We ran r²SCAN on the (212) surface plane of TiPt2Zn (P4/mmm) and found that its γ_surf is 1.39 J/m^2.